DFT results

At the r2SCAN+rVV10 level, Li$_{2}$VF$_{6}$ in P-31m shows a unit-cell volume (9 atoms) of 87.39 Å³.

At the HSE level, Pb$_{3}$SeSI$_{2}$ in Cm shows a unit-cell volume (Z = 2) of 517.9 Å³.